Computed values

DFT (r2SCAN) run on polar orthorhombic hafnium oxide (space group Pca2₁), La_Hf center (remark: the host may rearrange around La_Hf(+1); the host may rearrange around La_Hf(+2)) finished: (+2/+1) defect level above the top of the valence band = -0.21 eV
r²SCAN+U run on Sr3Fe2O7 (space group I4/mmm) finished: phonon contribution to the Helmholtz free energy (T = 50 K) = 53 meV per atom, phonon contribution to the Helmholtz free energy (T = 100 K) = 51 meV per atom, phonon contribution to the Helmholtz free energy (T = 200 K) = 41 meV per atom, phonon contribution to the Helmholtz free energy (T = 298 K) = 22 meV per atom, phonon contribution to the Helmholtz free energy (T = 600 K) = -75 meV per atom, phonon contribution to the Helmholtz free energy (T = 1000 K) = -261 meV per atom